RbZn(HSeO3)2Br (space group P2/c) by r²SCAN → average net Bader charge per Rb atom 0.89 e, average net Bader charge per Zn atom 1.32 e, average net Bader charge per H atom 0.64 e, average net Bader charge per Se atom 2.06 e, average net Bader charge per Br atom -0.67 e, average net Bader charge per O atom -1.16 e